Calculated properties

Sc₂ZrN₃ (No. 71), wavelength: 633, thickness: 10 by PBEsol → ΔR between polarizations at 633 nm 3 points, volume-normalized absorption cross-section of a small spherical particle in water, averaged over λ = 400–700 nm 9.4 μm² per μm³, volume-normalized absorption cross-section of a small spherical particle in water, averaged over λ = 700–1350 nm 31.49 μm² per μm³, mean imaginary relative permittivity ε″ due to interband transitions in the 800–2500 nm range 0.8